{"formula": "tetragonal Zr2PdSb3", "sg": "#115", "xc": "HISS", "frequency of the lowest Γ-point optical mode (negative values denote imaginary frequencies) [1/cm]": 55.05}
{"formula": "Cd3S2Se", "sg": "Immm", "case": "at 1 GPa", "xc": "DFT (PBEsol)", "frequency of the lowest Γ-point optical mode (negative values denote imaginary frequencies) [1/cm]": 56.34}